DFT results

[HSE06+D3(BJ)] monoclinic C2H8N4O3 (space group P21/c), at 1.5 GPa: calculated E_gap = 6.9 eV
[r2SCAN with HSE06 band edges] monoclinic Ga2Ca3N4 (space group C2/c), Mg(Ga) (remark: further charges may be stable): unpaired-spin count for q = 0 = 1, unpaired-spin count for q = -1 = 0.00
[r2SCAN+U] rhombohedral Cr3CoNa3O8 (space group R-3m): convex hull distance ΔE_hull = 52 meV atom⁻¹, calculated density = 4.29 g/cm^3
[r2SCAN shifted to the HSE06 gap] tetragonal USc2O6 (space group P42/mnm): E_onset (direct absorption, α = 1/μm) = 3.87 eV, calculated E_onset − Eg = 0.12 eV, E_onset (direct absorption, α = 10/μm) = 4.86 eV, α at 589 nm (direct transitions only) = 0.00 per μm, η_max of an ideal 0.5 μm thick solar cell (direct transitions only) = 0.1 %
[r²SCAN] orthorhombic Pt3MgSr3 (space group Cmcm): interband ε2 at 0.5 eV = 45, interband ε2 at 0.75 eV = 34, interband ε2 at 1 eV = 31, interband ε2 at 1.25 eV = 19, interband ε2 at 1.5 eV = 13, interband ε2 at 2 eV = 9.4
[r2SCAN + spin-orbit coupling] tetragonal AlCo2Ta2Sb (space group I-42d) (remark: The undoped crystal's own electrons and holes change the coefficient by 10 μV/K or more up to 10¹⁹ per cm³ at 900 K, and the second set's often at heavier doping and lower temperature too. Those values hang on the gap, and on giving electrons and holes the same relaxation time. HSE06 gives these bands a gap of 1.31 eV): intrinsic carrier concentration at 600 K = 7.8e+15 cm⁻³, intrinsic carrier concentration at 900 K = 6.4e+17 cm⁻³
[r²SCAN] NiRuZnGa (space group Pmmm): modulus of the ruthenium nuclear quadrupole coupling e²Qq/h = 22.4 MHz, highest zero-field quadrupole resonance frequency of the Ru nuclei = 6.72 MHz, electric field gradient Vzz at Zn = 4.12 ×10²¹ V/m², quadrupole asymmetry parameter for zinc = 0.07, modulus of the zinc nuclear quadrupole coupling e²Qq/h = 12.2 MHz, highest zero-field quadrupole resonance frequency of the Zn nuclei = 3.64 MHz
[r²SCAN] triclinic Y2SiO7C (space group P-1): lattice contribution to the thermal conductivity at 300 K, maximized over direction (Boltzmann equation, r2SCAN functional) = 5.62 W m⁻¹ K⁻¹
[r²SCAN] tetragonal InAu2Zr2 (space group P4/mbm), (110)-oriented surface, Zr-terminated, with Au beneath: work function φ = 3.8 eV
[r2SCAN+U] tetragonal FeTlRb2O4 (space group I-4): average volume per atom = 19 Å^3/atom
[r²SCAN] orthorhombic caesium difluorophosphate (space group Pnma), Va(O)[0], O-rich growth conditions: formation energy = 4.0 eV
[r²SCAN] tetragonal Tc2Sr2BaO7 (space group I4/mmm), (001)-oriented surface: surface ionization potential (IP) = 2.7 eV
[CCSD(T) embedded in RPA+] 3C-carborundum, titanium interstitial migration, net charge +4 (remark: this method missed its lab check): energy barrier for migration in three dimensions = 3.75 eV
[r2SCAN+rVV10, without spin-orbit coupling, over all directions] hexagonal Hf3NiSe6 (space group P63cm): CBM effective mass = 0.77 m₀
[r²SCAN] rhombohedral CuAg3Sb3Se8 (space group R-3m): volume magnetization μ0M = 0.042 T, spin polarization at EF = -25 %
[GGA-PBEsol] tetragonal Nb2ZrCN2 (space group I4mm): wavenumber of the lowest-lying optical phonon at the Brillouin zone centre (negative if imaginary) = 148.2 cm^-1
[r2SCAN+rVV10 with HSE06 band edges] monoclinic CsSbPo2 (space group P21/c), Ba(Cs): (+/0) level relative to the valence band maximum = 0.74 eV, donor ionization energy (+/0) = 0.01 eV
[r²SCAN] monoclinic TiSc5C4 (space group C2/m): total magnetic moment per atom = 0.1 μB/atom
[r2SCAN+rVV10] C2H6TeI2 (space group C2/c): conduction-band effective mass along the [101] axis = 0.11 m₀, electron effective mass along b = 6.9 m₀, conduction-band effective mass along the [10−1] axis = 8.6 m₀
[r2SCAN+U] orthorhombic CrSnO4B (space group Pnma): elastic tensor component C11 = 109 GPa, elastic tensor component C12 = 60.0 GPa, elastic tensor component C13 = 76.3 GPa, elastic tensor component C22 = 226 GPa, elastic tensor component C23 = 82.2 GPa, elastic tensor component C33 = 136 GPa
[r2SCAN+rVV10] hexagonal barium dibromide, 300 K: κL = 0.60 W m⁻¹ K⁻¹, kL (no isotope scattering) = 0.60 W m⁻¹ K⁻¹, phonon thermal conductivity κph in grains of size 100 nm = 0.54 W m⁻¹ K⁻¹, thermal diffusivity α (lattice only) = 0.49 mm²/s, heat capacity at constant volume (Cv) = 1.22 MJ/(m³ K), mode-heat-capacity-weighted average anharmonic linewidth as a percentage of frequency = 5.4
[r²SCAN] orthorhombic Ir6NiW5 (space group Immm): intraband plasma frequency = 3.91 eV, vF,rms = 4.04 ×10⁵ m/s, ρ0λ product = 14.6 ×10⁻¹⁶ Ω m², smallest principal plasma frequency = 2.96 eV, maximum plasma frequency = 4.86 eV, ρλ product along the best axis = 9.15 ×10⁻¹⁶ Ω m²
[r²SCAN] rhombohedral Sc16O15 (space group R-3m): reflectance at 450 nm = 72 %, reflectance at 550 nm = 80 %, reflectance at 633 nm = 87 %, reflectance at 650 nm = 87 %
[r2SCAN with HSE06 band edges] hexagonal HfBaSi3O9 (space group P-6c2), K(Ba) (remark: further charges may be stable): emission linewidth at 300 K for electron capture by the 0 charge state = 0.82 eV
[r2SCAN+rVV10] orthorhombic Ag4GeTe4 (space group Cmcm): density of states at the Fermi energy = 0.054 per eV per atom
[r2SCAN + spin-orbit coupling] K2CdI2Br2 (space group Ama2): spin splitting of the valence band = 29 meV, linear spin-splitting coefficient for holes = 0.15 eV Å, spin-orbit-induced spin splitting in the conduction band = 0.00 meV, linear spin-splitting coefficient of the conduction band = 0.10 eV Å
[r²SCAN] trigonal RhNa2RbH6 (space group P-3m1): modulus of the sodium nuclear quadrupole coupling e²Qq/h = 3.86 MHz, highest zero-field quadrupole resonance frequency of the Na nuclei = 1.93 MHz, electric field gradient Vzz at Rh = 2.04 ×10²¹ V/m², quadrupole asymmetry parameter for rhodium = 0.00, electric field gradient Vzz at H = 1.02 ×10²¹ V/m², quadrupole asymmetry parameter for hydrogen = 0.18
[HSE06 + spin-orbit coupling] hexagonal Zn2CuSr2P3 (space group P63/mmc), electron carriers: thermopower at 600 K for a doping level of 1e+18 cm⁻³ = -640 μV K⁻¹, thermopower at 600 K for a doping level of 1e+19 cm⁻³ = -444 μV K⁻¹, thermopower at 600 K for a doping level of 1e+20 cm⁻³ = -256 μV K⁻¹, thermopower at 600 K for a doping level of 1e+21 cm⁻³ = -107 μV K⁻¹
[r²SCAN] orthorhombic Ga3PdSr (space group Cmcm): Sr 4d PDOS at EF (states/eV/Sr atom) = 0.27, Pd 4d PDOS at EF (states/eV/Pd atom) = 0.17, Ga 4s PDOS at EF (states/eV/Ga atom) = 0.034, Ga 4p PDOS at EF (states/eV/Ga atom) = 0.24
[r²SCAN] cubic OsZrTe (space group F-43m), (100)-oriented surface: surface energy = 1.8 J/m2
[r2SCAN+rVV10 with HSE06 band edges] half-Heusler TaRuSb (110)/hexagonal BN (0001) stack: Ev(TaRuSb) - Ev(BN) = 2.66 eV, Ec(TaRuSb) - Ec(BN) = -1.61 eV
[GGA-PBEsol] orthorhombic Os2Mn2YLaP4 (space group C222): wavenumber of the lowest-lying optical phonon at the Brillouin zone centre (negative if imaginary) = 87.00 cm^-1